vanadium(III) oxybromide (space group Pmmn, no. 59) by r2SCAN+U+rVV10 → number of electrons in occupied 3d states per V atom 3.2, vanadium 3d band centre (filled states only, valence band top at zero) -2.17 eV, number of electrons in occupied 2p states per O atom 5.0, oxygen 2p band centre (filled states only, valence band top at zero) -4.42 eV, number of electrons in occupied 4p states per Br atom 5.4, bromine 4p band centre (filled states only, valence band top at zero) -2.68 eV
calomel (mercurous chloride) by B3LYP (remark: without LO-TO splitting) → top zone-centre optical mode 280 cm-1; vs lab value: highest zone-centre phonon 270 cm⁻¹ (A1g symmetric Hg-Cl stretch, Raman)